Crystal; Symmetry; Functional; Result
MnGd2O5; C2/m, #12; DFT-PBE; "unit cell volume 425.0 Å³; number of atoms in the cell 32"
Cu2NiTi; P4/nmm, #129; MACE-MPA-0 (machine-learned potential); "unit cell volume (Z = 2) 102.9 Å³; volume per atom 12.86 Å³"
SnNi2Ce2; Immm, #71; DFT-PBEsol; unit cell volume (10 atoms) 194.9 Å³
orthorhombic Sb2Se3; Pnma, #62; LAK; "unit cell volume 639.4 Å³; number of atoms in the cell 20; volume per atom 31.97 Å³"
La2Ni2Al; Immm; DFT-r2SCAN; "unit cell volume 208.5 Å³; number of formula units Z 2; volume per atom 20.85 Å³"
K4Na2AsBi; P-6m2; DFT-r2SCAN; unit cell volume (Z = 1) 286.4 Å³
CdTe; -; DFT-PBE; "unit cell volume 290.0 Å³; number of formula units Z 4; volume per atom 36.25 Å³"
ZrMgSc2; P4/mmm, #123; DFT-r2SCAN; "unit cell volume (4 atoms) 95.20 Å³; volume per atom 23.80 Å³"